Computed values

Within DFT (PBEsol), rhombohedral cesium hexafluoroarsenate [#148] (remark: doubtful) is found to have a unit cell volume (hexagonal axes) of 411.7 Å³ and a number of formula units Z of 3.

Within SevenNet-l3i5 (machine-learned potential), tetragonal ZrIr₂Si₂ (zirconium iridium silicide) [#139] is found to have a unit cell volume (10 atoms) of 157.1 Å³.

Within LAK, orthorhombic Ba₃Er₂P₄S₁₆ [#60] is found to have a unit cell volume (100 atoms) of 2575 Å³ and a volume per atom of 25.75 Å³.

Within DFT (r2SCAN), tetragonal SrAg₄PbBi₂Cr₁₆O₅₆ [#79] is found to have a volume of the unit cell of 2317 Å³ and a number of atoms in the cell of 160.